formula & space group & functional & unit cell volume [Å³] & number of atoms in the cell \\
\hline
RuAu5 & C2/m & PET-OMat-S (machine-learned potential) & 207.4 & 12 \\